First-principles data

Task: estimate the LAK result for CsLuSe2 [R-3m].
Answer: conventional cell volume (hexagonal axes) 387.3 Å³ and number of atoms in the cell 12